DFT results

| Formula | Symmetry | Method | Result | observed |
|---|---|---|---|---|
| silicon clathrate IV | - | DFT-r2SCAN | phonon free energy at 50 K 60 meV/atom; phonon free energy at 100 K 59 meV/atom; phonon free energy at 200 K 51 meV/atom; phonon free energy at 298 K 35 meV/atom; phonon free energy at 600 K -52 meV/atom; phonon free energy at 1000 K -224 meV/atom | - |
| CIN | Pmmn, No. 59 | r2SCAN+D3(BJ)-ATM | heat of formation 0.43 eV atom⁻¹ | CIN (R3m): formation enthalpy 38.3 kcal/mol (298 K, alkaline hydrolysis calorimetry) |